DFT results

Nb3Rh7 (C2/m) / DFT-r2SCAN / unit-cell volume 295.6 Å³ / number of atoms in the cell 20
BaIr$_{3}$La$_{5}$ (C2/m) / DFT-r2SCAN / unit cell volume (Z = 4) 1268 Å³ / volume per atom 35.21 Å³
C8H12O4 (P-1) / PBEsol+D3(BJ) / volume of the conventional unit cell 181.6 Å³ / number of formula units Z 1
L12 PbPd$_{3}$ / AM05 / volume of the conventional unit cell (Z = 1) 65.60 Å³ / volume per atom 16.40 Å³
Co$_{3}$Sc$_{2}$Zr$_{2}$ (I2$_{1}$3) / DFT-r2SCAN / unit cell volume (28 atoms) 482.4 Å³
CdInAlSe3Te (P1) / vdW-DF3-opt2 / cell volume V (Z = 1) 200.5 Å³
AlCZr$_{2}$ MAX phase (P6$_{3}$/mmc) / DFT-r2SCAN / unit cell volume 139.2 Å³ / number of formula units Z 2 / volume per atom 17.39 Å³
HfZrRu (I4mm) / DFT-r2SCAN / unit cell volume (Z = 2) 112.6 Å³
NbO$_{10}$TaV$_{2}$ (Amm2) / PET-OMat-S (machine-learned potential) / unit cell volume 452.7 Å³ / number of formula units Z 2
BiK$_{2}$ScTe$_{4}$ (R$\bar{3}$m) / DFT-HSE06 / cell volume V (hexagonal axes, 24 atoms) 833.5 Å³ / volume per atom 34.73 Å³
HfTaNbC3 (I4mm) / DFT-PBEsol / unit cell volume (Z = 2) 136.1 Å³
LiS (P6$_{3}$/mmc) / DFT (LDA) / volume of the conventional unit cell 122.2 Å³ / number of atoms in the cell 8
SrFeO4 (I41/a) / DFT-r2SCAN / unit cell volume 329.5 Å³ / number of atoms in the cell 24
MoSi$_{4}$Ta$_{2}$Ti (Pmm2) / HISS / cell volume V 120.1 Å³ / number of formula units Z 1
S$_{3}$SeSn$_{4}$ (P4/mmm) / DFT-PBEsol / conventional cell volume 194.1 Å³ / number of formula units Z 1 / volume per atom 24.27 Å³
SrPdSb (Pnma) / r2SCAN+rVV10 / cell volume 294.0 Å³ / number of atoms in the cell 12
CCs$_{2}$O$_{3}$ (P2$_{1}$/c) / vdW-DF2 / conventional cell volume 536.2 Å³ / number of atoms in the cell 24 / volume per atom 22.34 Å³
AlCoLa (Pbcm) / DFT-r2SCAN / unit-cell volume 237.0 Å³ / number of atoms in the cell 12 / volume per atom 19.75 Å³
AuCl$_{4}$Pt (P$\bar{1}$) / r2SCAN+rVV10 / volume of the conventional unit cell 142.0 Å³ / number of atoms in the cell 6
VCr7 (P4/mmm) / DFT-r2SCAN / volume of the conventional unit cell (Z = 1) 92.10 Å³
MoNi3 (Pmmn) / DFT-HSE06 / unit-cell volume 91.41 Å³ / number of atoms in the cell 8
SrSc4Si5O17 (P21/m) / r2SCAN+rVV10 / unit cell volume (54 atoms) 634.0 Å³
B2 MnV / DFT-PBE / unit cell volume (Z = 1) 23.69 Å³
AgBaCuS$_{2}$ (I$\bar{4}$m2) / DFT-r2SCAN / cell volume (Z = 2) 210.4 Å³
C$_{2}$Nb$_{2}$Ta (Immm) / r2SCAN+SOC / unit-cell volume (Z = 2) 130.5 Å³ / volume per atom 13.05 Å³
MoTa$_{4}$Ti (P$\bar{1}$) / PET-MAD-S 1.6 (machine-learned potential) / unit cell volume 105.5 Å³ / number of atoms in the cell 6
BiCuSr (P$\bar{6}$m2) / r2SCAN+rVV10 / volume of the unit cell 82.74 Å³ / number of formula units Z 1 / volume per atom 27.58 Å³
TiTaO4 (Cmmm) / DFT-r2SCAN / unit cell volume 134.8 Å³ / number of atoms in the cell 12
Bi$_{4}$S$_{6}$Sb$_{4}$Se$_{5}$Te (Pm) / r2SCAN+D3(BJ) / volume of the conventional unit cell 540.4 Å³ / number of formula units Z 1
BaNiSb (P-6m2) / r2SCAN+rVV10 / conventional cell volume (Z = 1) 82.80 Å³
cubic Laves phase Al$_{2}$La (Fd$\bar{3}$m) / DFT-PBEsol / unit cell volume 523.4 Å³ / number of formula units Z 8
ClGa$_{4}$P$_{3}$S (Pmn2$_{1}$) / r2SCAN+D4 / unit-cell volume 387.9 Å³ / number of formula units Z 2 / volume per atom 21.55 Å³